RbSrCrF6 (Imma, #74) | r2SCAN+U | electron mass (along a): 0.83 m_e | electron mass (along c): 12 m_e | electron mass (along b): 19 m_e
Sr2MgMoO6 (I4/m), Mn on Mg's site | r2SCAN with HSE06 band edges | transition level above valence band (+2/+1): 2.92 eV | transition level below conduction band (+2/+1): 0.62 eV | transition level above valence band (+1/0): 3.00 eV | transition level below conduction band (+1/0): 0.55 eV
K2NaAg3(CN)6 (P-31m, #162) | r2SCAN | hole mass (in the ab plane): 2.1 m_e | hole mass (along c): 20 m_e
C15 CaAl2 | HSE06 | bulk modulus: 58 GPa; vs experimental value: bulk modulus 47 GPa
Bi6GeTe10 (R-3m, #166) | HSE06 + spin-orbit coupling | undoped Seebeck coefficient (300 K): -27 μV/K | undoped Seebeck coefficient (900 K): -10 μV/K
LiCaP (Pnma, #62) | r2SCAN+U | net magnetic moment: 0.00 μB/atom
a-Hf0.88Al0.12O0.95N0.66 | r2SCAN+rVV10 (remark: a learned potential made the glass) | electronic dielectric constant: 5.51 | static dielectric constant: 24.4
YSc5N6 (C2/m, #12) | r2SCAN | bulk modulus: 203 GPa